Calculated properties

Crystal  Symmetry  Case  Theory  Defect's deepest level, from the nearer band edge [eV]  Dopant acceptor level above the valence-band top [eV]
Ba1 Cu2 O2  I4<sub>1</sub>/amd, No. 141  nitrogen atom occupying an oxygen lattice site  r²SCAN, against HSE06's band edges  1.13  1.45